hexagonal MnGe [P6/mmm]
functional: DFT (LDA)
unit cell volume (6 atoms): 84.25 Å³